First-principles data

At the r2SCAN+rVV10 level, Ca3SnS4 in Pm-3m shows a volume of the unit cell (Z = 1) of 185.5 Å³ and a volume per atom of 23.19 Å³.

According to r²SCAN, cubic AlP has a volume of the unit cell of 164.1 Å³, a number of formula units Z of 4 and a volume per atom of 20.51 Å³.

At the r2SCAN+U level, triclinic AlW<sub>3</sub>O<sub>8</sub> in P-1 shows a volume of the unit cell (Z = 2) of 256.3 Å³.

According to PET-MAD-S 1.6 (machine-learned potential), trigonal Rb<sub>2</sub>KAt<sub>3</sub> in P-3m1 has a volume of the unit cell (Z = 1) of 328.9 Å³ and a volume per atom of 54.82 Å³.

According to GGA-PBEsol, wurtzite InP has a volume of the unit cell of 101.5 Å³ and a number of atoms in the cell of 4.

At the GGA-PBEsol level, rhombohedral CrBe<sub>4</sub>Al in R3m shows a volume of the unit cell (hexagonal axes) of 504.9 Å³, a number of atoms in the cell of 54 and a volume per atom of 9.350 Å³.

At the GGA-PBEsol level, tetragonal Ba<sub>5</sub>Hf<sub>4</sub>O<sub>13</sub> in I4/mmm shows a volume of the unit cell (44 atoms) of 655.9 Å³.

At the r²SCAN level, hexagonal Mg<sub>6</sub>Cd<sub>2</sub>Ga in P-62m shows a volume of the unit cell of 188.0 Å³ and a number of formula units Z of 1.

According to WC, hcp Al in P6<sub>3</sub>/mmc has a volume of the unit cell (2 atoms) of 32.79 Å³.

At the GGA-PBEsol level, monoclinic La<sub>3</sub>Co<sub>2</sub>Ga<sub>3</sub> in C2/m shows a volume of the unit cell of 335.4 Å³ and a number of formula units Z of 2.

At the r2SCAN+rVV10 level, tetragonal NaLi<sub>2</sub>AlAs<sub>2</sub> in I-42d shows a volume of the unit cell of 469.7 Å³ and a number of atoms in the cell of 24.

According to r2SCAN+D3(BJ), monoclinic InGeS<sub>3</sub> in C2/m has a volume of the unit cell of 451.4 Å³ and a number of formula units Z of 4.